Simulation summary

1. orthorhombic Cu₂SnSe₂S in Cmc2₁, orthorhombic: r²SCAN unit cell volume (24 atoms) 531.8 Å³